First-principles data

[HSE12s] iridium platinum nickel germanide (IrPtNi2Ge2) (No. 99): N(E) within ~0.2 eV of EF = 0.353 states/eV per atom
[r2SCAN with HSE06 band edges] barium niobium oxide (Ba4Nb2O9) (No. 176), Tm atom occupying a Ba lattice site, crystallographic site 4f, x/a = 1/3, y/b = 2/3, z/c = 0.14: zero-phonon line for hole capture in charge state 0 = 4.00 eV, lattice reorganization energy λ (h⁺ capture, initial q = 0) = 1.09 eV, mean energy of the phonons coupled to hole capture by a centre of charge 0 = 65 meV, lower bound to the Huang-Rhys S factor for hole capture at a centre in charge state 0 = 16.9, classical barrier height Eb for nonradiative h⁺ capture at q = 0 = 1.92 eV, free-to-bound emission peak (radiative hole capture, initial q = 0) = 2.90 eV
[r2SCAN+U] copper magnesium cobalt oxide (CuMg14CoO16) (No. 47) (remark: has imaginary modes): most negative phonon frequency = -268 cm-1, maximum phonon wavenumber = 684 cm-1, highest Γ-point LO phonon wavenumber = 682 cm-1
[r2SCAN+rVV10] CuC2N3 (copper(I) dicyanamide) (No. 63): electric field gradient (EFG) Vzz at copper nuclei = -12.5 ×10²¹ V/m², copper electric field gradient (EFG) asymmetry parameter = 0.01, Cu quadrupolar coupling magnitude = 66.3 MHz, highest-frequency Cu NQR line = 33.1 MHz, electric field gradient (EFG) Vzz at carbon nuclei = -2.48 ×10²¹ V/m², carbon electric field gradient (EFG) asymmetry parameter = 0.21